Compound; Space group; Theory; Remark; Result; lab value
orthorhombic Bi₂SiO₅; Cmc2₁; DFT-r2SCAN; -; "lattice thermal conductivity along a at 300 K by the Boltzmann equation in r2SCAN 1.04 W/(m K); lattice thermal conductivity along b at 300 K by the Boltzmann equation in r2SCAN 1.68 W/(m K); lattice thermal conductivity along c at 300 K by the Boltzmann equation in r2SCAN 3.15 W/(m K); free path beyond which half of the heat is carried at 300 K by the Boltzmann equation in r2SCAN 3.9 nm; mean lattice thermal conductivity with one isotope of each element at 300 K by the Boltzmann equation in r2SCAN 1.96 W/(m K); share of the heat-carrying phonons' scattering that is by four-phonon collisions at 300 K by the Boltzmann equation in r2SCAN 20.5 %"; -
ZnTe; F-43m; DFT-r2SCAN; -; "lattice thermal conductivity along a at 300 K by the Boltzmann equation in r2SCAN 19.22 W/(m K); lattice thermal conductivity along b at 300 K by the Boltzmann equation in r2SCAN 19.22 W/(m K); lattice thermal conductivity along c at 300 K by the Boltzmann equation in r2SCAN 19.22 W/(m K); free path beyond which half of the heat is carried at 300 K by the Boltzmann equation in r2SCAN 471.3 nm; mean lattice thermal conductivity with one isotope of each element at 300 K by the Boltzmann equation in r2SCAN 20.06 W/(m K); share of the heat-carrying phonons' scattering that is by four-phonon collisions at 300 K by the Boltzmann equation in r2SCAN 23.0 %"; thermal conductivity = 0.18 W/(cm K) (300 K, lattice part)
KNa3InGa3BiSb15; Pm; r²SCAN+rVV10; -; "lattice thermal conductivity along a at 300 K by the Boltzmann equation in r2SCAN 0.35 W/(m K); lattice thermal conductivity along b at 300 K by the Boltzmann equation in r2SCAN 1.28 W/(m K); lattice thermal conductivity along c at 300 K by the Boltzmann equation in r2SCAN 0.37 W/(m K); free path beyond which half of the heat is carried at 300 K by the Boltzmann equation in r2SCAN 10.0 nm; mean lattice thermal conductivity with one isotope of each element at 300 K by the Boltzmann equation in r2SCAN 0.67 W/(m K); share of the heat-carrying phonons' scattering that is by four-phonon collisions at 300 K by the Boltzmann equation in r2SCAN 19.0 %"; -
Ag2Al2Te3S; C2; r²SCAN+rVV10; -; "lattice thermal conductivity along a at 300 K by the Boltzmann equation in r2SCAN 0.98 W/(m K); lattice thermal conductivity along b at 300 K by the Boltzmann equation in r2SCAN 1.01 W/(m K); lattice thermal conductivity along c at 300 K by the Boltzmann equation in r2SCAN 0.98 W/(m K); free path beyond which half of the heat is carried at 300 K by the Boltzmann equation in r2SCAN 20.9 nm; mean lattice thermal conductivity with one isotope of each element at 300 K by the Boltzmann equation in r2SCAN 0.95 W/(m K); share of the heat-carrying phonons' scattering that is by four-phonon collisions at 300 K by the Boltzmann equation in r2SCAN 25.2 %"; -
BaMn2P2; I4/mmm; DFT-r2SCAN; without scattering by spins; "lattice thermal conductivity along a at 300 K by the Boltzmann equation in r2SCAN 6.81 W/(m K); lattice thermal conductivity along b at 300 K by the Boltzmann equation in r2SCAN 6.81 W/(m K); lattice thermal conductivity along c at 300 K by the Boltzmann equation in r2SCAN 3.47 W/(m K); mean lattice thermal conductivity with one isotope of each element at 300 K by the Boltzmann equation in r2SCAN 5.73 W/(m K); lattice thermal conductivity in its best direction at 300 K by the Boltzmann equation in r2SCAN 6.81 W/(m K)"; -
Ag₂MgSiSe₄; I4̄; r²SCAN+rVV10; -; "lattice thermal conductivity along a at 300 K by the Boltzmann equation in r2SCAN 0.46 W/(m K); lattice thermal conductivity along b at 300 K by the Boltzmann equation in r2SCAN 0.46 W/(m K); lattice thermal conductivity along c at 300 K by the Boltzmann equation in r2SCAN 0.42 W/(m K); free path beyond which half of the heat is carried at 300 K by the Boltzmann equation in r2SCAN 2.3 nm; mean lattice thermal conductivity with one isotope of each element at 300 K by the Boltzmann equation in r2SCAN 0.45 W/(m K); share of the heat-carrying phonons' scattering that is by four-phonon collisions at 300 K by the Boltzmann equation in r2SCAN 35.6 %"; -